Crystal & Symmetry & Case & Method & Remark & Result \\
\hline
Sb₂Se₂Te & R3m & sheet, 2 ML & PBE+D3(BJ) & doubtful & E_vac − E_VBM 5.40 eV \\
MoWTiC₂ & R3m & - & r²SCAN & - & lattice parameter a 3.021 angstrom; unit-cell parameter c 22.10 angstrom; ρ_calc 10.03 g/cc; avg. NN distance r_NN 2.116 angstrom \\
LiB₃ & I4̄m2 & - & the learned potential PET-MAD, at its own relaxed structure and not DFT's & - & MLIP-relaxed volume 7.73 A^3/atom; formation energy ΔE_f with structures relaxed and evaluated by a machine-learned interatomic potential -0.206 eV per atom; ML-potential decomposition energy (negative if stable, all structures relaxed with the same potential) 59 meV atom⁻¹ \\
In₆Au₄K & P6̄m2 & - & r²SCAN & - & enthalpy of formation -0.34 eV per atom \\